DFT results

r2SCAN gives PmNdPr2N4 in P2/m, No. 10 (remark: 4f levels left out) an energy above hull of 3 meV/atom and a density of 7.52 g/cm³.
r²SCAN with HSE06 band edges gives a phosphorus antisite on the gallium site (P_{Ga}) in CuAu-ordered GaInP2 a unpaired electrons (charge +2) of 0.00, a unpaired electrons (charge +1) of 1, a unpaired electrons (charge 0) of 0.00 and a unpaired electrons (charge -1) of 1.
r2SCAN gives SrCu4In2 in I4/mcm a plasma frequency of 4.44 eV, a rms Fermi velocity of 5.62 ×10⁵ m/s, a resistivity times mean free path of 15.0 ×10⁻¹⁶ Ω m², a lowest plasma frequency of 4.20 eV, a highest plasma frequency of 4.88 eV and a resistivity times mean free path along best axis of 11.6 ×10⁻¹⁶ Ω m².
a learned potential, on a structure that the potential relaxed and DFT didn't gives Ag2Pt2B in P63/mmc, No. 194 a volume by a learned potential, on a structure that it relaxed and DFT didn't of 14.11 Å³ per atom, a formation energy by a learned potential, on a structure that it relaxed and DFT didn't of -0.101 eV per atom and an energy above rivals by a learned potential, on a structure that it relaxed and DFT didn't of 32 meV per atom.
r2SCAN gives SnAlPt5 in P4/mmm, No. 123 a calculated band gap with spin-orbit coupling of 0.00 eV.
r2SCAN predicts that Cu4TiSc5 in P4/mmm, No. 123 has a field gradient Vzz (Ti) of -0.04 ×10²¹ V/m², a field gradient's asymmetry (Ti) of 0.00, a quadrupole coupling size (Ti) of 0.245 MHz and a highest NQR line (Ti) of 0.053 MHz.
r²SCAN+rVV10 gives LiSiB in P63mc, No. 186 a highest vibration at Γ, without the longitudinal shift of 647 cm⁻¹, a scattering efficiency of the strongest Raman line between 700 and 1400 cm⁻¹ of 0.0 10⁻⁹ per cm and steradian and a scattering efficiency of all the Raman lines between 700 and 1400 cm⁻¹, longitudinal ones aside of 0.0 10⁻⁹ per cm and steradian.
r²SCAN+rVV10 predicts that γ-indium(III) selenide in P61, No. 169 has a formation energy of -0.7 eV per atom. Measurements on In2Se3 (SOL-A) find a formation enthalpy of -78 kcal/mol (298 K).
r2SCAN gives PdSi3P4 in I-42m, No. 121 (remark: signs depend on the cell's orientation) a piezoelectric stress coefficient (e14) of 0.69 C/m² and a piezoelectric stress coefficient (e36) of 0.80 C/m².
r2SCAN predicts that RhSc3O6 in R-3, No. 148 (remark: without LO-TO splitting) has a highest zone-center phonon of 674 cm⁻¹.
HSE06 predicts that IrNiBiO6 in P42nm, No. 102 has a sizes of the largest moments within atomic spheres (Ni) of 1.70 μB, a sizes of the largest moments within atomic spheres (Ir) of 0.86 μB and a sizes of the largest moments within atomic spheres (O) of 0.15 μB.
r²SCAN+rVV10 gives AgBaSb in P63/mmc, No. 194 a bulk over shear modulus of 1.52, a longitudinal sound speed of 3.64 km/s, a transverse sound speed of 2.15 km/s, a mean sound speed of 2.38 km/s, a Debye temperature of 226 K and a minimum lattice thermal conductivity of 0.45 W/(m K).
HSE06 predicts that SnFeMnTa in F-43m, No. 216 has a calculated band gap of 0.0 eV.
r2SCAN gives AlRuMnTa in F-43m, No. 216 (remark: metallic, and in good metals electrons carry most of the heat) a bulk over shear modulus of 1.87, a longitudinal sound speed of 5.87 km/s, a transverse sound speed of 3.28 km/s, a mean sound speed of 3.65 km/s, a Debye temperature of 450 K and a minimum lattice thermal conductivity of 1.2 W/(m K).
r2SCAN gives Mn7F16 in C2/m, No. 12 a shear modulus of 22 GPa and a Young's modulus of 60 GPa.
r2SCAN gives an indium dopant on a tin site (In_{Sn}) in SnHgAg2Se2Te2 in Fmm2, No. 42 (site fraction 1/4) a lattice constant a of 8.618 Å, a lattice constant b of 8.999 Å, a lattice constant c of 12.75 Å, a mean distance from the doped site to its 4 nearest neighbours of 2.705 Å and a change in volume per atom of -0.436 %.